Crystal & Symmetry & Case & Functional & Acceptor-related photoluminescence band maximum ħω_max [eV] & ΔE$_{f}$ of the defect at midgap under optimal growth conditions for its formation [eV] \\
\hline
AlPaO$_{4}$ & I4$_{1}$/amd, no. 141 & N on the O site & the study of a defect (r2SCAN, against HSE06's band edges) & 1.50 & 2.24 \\